Simulation summary

According to r2SCAN+D4, rhombohedral AlZrTe3 (space group R3m, #160) has a shear modulus of elasticity of 19 GPa and a Young's modulus of 48 GPa.